formula	space group	system	method	remark	result
LuAgSe2	P212121	-	DFT-r2SCAN	-	volume 23.9 A^3/atom
Sc2CuTlS4	Cmcm, #63	-	DFT-r2SCAN	-	conduction-band effective mass along a 0.40 m_e; b-axis electron effective mass 1.4 m_e; electron m* (∥ c) 2.3 m_e
W4V	R-3m, #166	-	HSEsol+SOC	-	near-Fermi-level density of states (DOS, window half-width ≈ 0.2 eV) 0.273 states/eV per atom
ScCuBaSe3	Cmcm, #63	-	r2SCAN + SOC	The undoped crystal's own electrons and holes change the coefficient by 10 μV/K or more up to 10¹⁸ per cm³ at 900 K, and the second set's often at heavier doping and lower temperature too. Those values hang on the gap, and on giving electrons and holes the same relaxation time. r2SCAN usually makes a gap too narrow. HSE06 gives these bands a gap of 1.37 eV	intrinsic Seebeck coefficient at 600 K with DOS scattering 44 μV K⁻¹; intrinsic Seebeck coefficient at 900 K with DOS scattering -55 μV K⁻¹
CdLaY	Cmcm	-	DFT-PBEsol	-	wavenumber of the lowest-lying optical phonon at the Brillouin zone centre (negative if imaginary) 59.02 cm-1; electron-phonon coupling constant λ 0.456; average distance an electron travels between collisions at 300 K 3.478 nm
Au3RbKCsAs2	R3m, #160	superlattice period 1 + 1	PET-OMAD-S+D3(BJ) (machine-learned potential)	-	B_0 32 GPa
TiYB4	Immm, #71	-	vdW-DF-cx	doubtful: it includes the strain energy of another functional's geometry	formation energy -0.77 eV/atom
BeNaAs	P-6m2, #187	-	DFT-r2SCAN	-	formation energy -0.51 eV/atom
trigonal SiO2 (10-10) on top of rhombohedral KHoS2 (10-14)	-	-	r2SCAN+rVV10	-	shortest distance across the interface 2.11 Å
Fe3Zr2Sc	P4/mmm, #123	-	DFT-r2SCAN	-	scandium 3d occupation number per atom 1.9; occupied Sc 3d band center relative to the Fermi level -1.52 eV; zirconium 4d occupation number per atom 3.2; occupied Zr 4d band center relative to the Fermi level -2.06 eV; iron 3d occupation number per atom 6.9; occupied Fe 3d band center relative to the Fermi level -1.69 eV
Sr2YSbO6	P21/c	Y on Sr's site, in the growth that favours it most	r2SCAN with HSE06 band edges	-	E_f(q = +1, E_F = E_VBM) -2.45 eV; E_f(q = -1, E_F = E_VBM) 6.98 eV
Sn3IrLa2	Cm, #8	-	DFT-r2SCAN	-	imaginary part of the interband dielectric function at 3 eV 14; imaginary part of the interband dielectric function at 5 eV 8.7
AgAc4LiO8	Cmmm, #65	-	DFT-r2SCAN	-	electric field gradient V_zz at Li 0.37 ×10²¹ V/m²; EFG asymmetry parameter η at the Li site 0.00; Li quadrupolar coupling magnitude 0.360 MHz; highest Li NQR frequency 0.180 MHz; electric field gradient V_zz at Ag 3.03 ×10²¹ V/m²; EFG asymmetry parameter η at the Ag site 0.01
AuCa4	Pm-3m, #221	-	DFT-HSE06	-	volume 39.9 A^3/atom
RhHo2Si3	P63/mmc, #194	-	DFT-r2SCAN	-	reflectance at 450 nm 46 %; reflectance at 550 nm 50 %; reflectance at 633 nm 52 %; reflectance at 650 nm 52 %
Sr2RuO4 (distrontium ruthenate)	I41/acd, #142	-	DFT-r2SCAN	-	minimum ruthenium–oxygen bond distance d_min 1.95 Å; minimum strontium–oxygen bond distance d_min 2.46 Å
RuOF2	Pca21, #29	-	r2SCAN+rVV10	-	distance to the convex hull 51 meV per atom; cohesive energy per atom 4.46 eV/atom; density 5.73 g cm⁻³
CaBa2B2Te2Se4	P-1, #2	-	DFT-r2SCAN	-	wavenumber of the lowest-lying optical phonon at the Brillouin zone centre (negative if imaginary) 27.69 cm-1; average ε_∞ 5.213; directionally averaged long-wavelength refractive index 2.283
AlTlCs2Cl6	Fm-3m, #225	(111)-plane biaxial strain: +1.5%	HSE06+BSE	-	ground-state direct-exciton binding energy 0.945 eV; refractive index at 589 nm including excitonic effects 1.948
GaBe2CuS4	I-42m, #121	temperature: 300, mass of: S, mass: 33.0	Boltzmann equation in r2SCAN, with S's mass set to 33	-	share of κ_lat due to interband phonon tunnelling at 300 K (r2SCAN, Boltzmann equation, mass substitution on one element) 0.73 %; four-phonon contribution to the total scattering rate of heat-carrying phonons at 300 K with one element's mass modified (BTE, r2SCAN) 10.1 %; phonon MFP at 50% κ_L accumulation at 300 K from the r2SCAN BTE with the atomic mass of one element modified 180.5 nm; κ_ph,a (300 K, r2SCAN BTE, modified mass for one atomic species) 21.35 W/(m·K); κ_l,b (300 K, BTE, r2SCAN, mass substitution on one element) 21.35 W/(m·K); phonon thermal conductivity in the c direction at 300 K from the BTE with r2SCAN force constants and one element assigned a different mass 17.79 W/(m·K)
ZnCdTe2	P-4m2, #115	-	DFT-r2SCAN	a coarse k-mesh leaves it low	high-frequency dielectric constant 7.5
RbCsHCl	R3m, #160	-	r2SCAN+rVV10 shifted to the HSE06 gap	-	refractive index n (λ → ∞) 1.60; high-frequency dielectric constant 2.57; index of refraction n for 589 nm light 1.63; birefringence in the long-wavelength limit 0.004; Δn(589 nm) 0.005; Abbe number V_d 28
Ba2HfS4	I4/mmm	electrons	HSE06 + SOC	-	Seebeck coefficient S at T = 600 K and doping concentration 1e+18 cm⁻³ -508 μV K⁻¹; Seebeck coefficient S at T = 600 K and doping concentration 1e+19 cm⁻³ -310 μV K⁻¹; Seebeck coefficient S at T = 600 K and doping concentration 1e+20 cm⁻³ -117 μV K⁻¹
NbGaSrO5	C2/c, #15	-	DFT-r2SCAN	-	average Bader volume of Sr 17.0 Å3; average Bader volume of Ga 8.9 Å3; average Bader volume of Nb 8.8 Å3; average Bader volume of O 14.9 Å3
C4H4N8O2	P21/c, #14	-	r2SCAN+rVV10	-	minimum hydrogen–nitrogen bond distance d_min 1.02 Å; minimum carbon–hydrogen bond distance d_min 1.08 Å; minimum carbon–oxygen bond distance d_min 1.22 Å; shortest N–N bond length 1.25 Å; minimum carbon–nitrogen bond distance d_min 1.29 Å
Ta2AgF12	P-1	sheet, 1 layer	DFT (LDA)	-	theoretical bandgap 0.00 eV
ThLa4SbTe4	I4/m, #87	-	r2SCAN+rVV10	-	B_0 65 GPa
SmPr2Cs3Te6	C2/m, #12	-	r2SCAN+rVV10 shifted to the HSE06 gap	-	refractive index n (λ → ∞) 2.48; high-frequency dielectric constant 6.13; index of refraction n for 589 nm light 2.81; birefringence in the long-wavelength limit 0.132; Δn(589 nm) 0.261; direct-transition absorption onset at α = 1 × 10⁴ cm⁻¹ 2.59 eV
Pt2GeBi3	Pm, #6	-	r2SCAN+rVV10	-	electric field gradient V_zz at Ge 8.75 ×10²¹ V/m²; EFG asymmetry parameter η at the Ge site 0.61; Ge quadrupolar coupling magnitude 41.5 MHz; highest Ge NQR frequency 6.70 MHz
GaAlS2Se	Cm	+1% biaxial strain in the (100) plane	PET-OMAD-S (machine-learned potential)	-	wavenumber of the lowest-lying optical phonon at the Brillouin zone centre (negative if imaginary) 79.84 cm-1
ZnK6O4	P63mc, #186	-	DFT-r2SCAN	-	hole effective mass along the c axis 17 m_e
InBiSe3	R3m, #160	-	r2SCAN+rVV10	-	density 6.85 g cm⁻³; cohesive energy per atom 3.21 eV/atom